BaLaNi10 in Pmmm, orthorhombic by r2SCAN meta-GGA -> magnitude of e²qQ/h at the La site 35.0 MHz, highest NQR transition frequency for La 7.48 MHz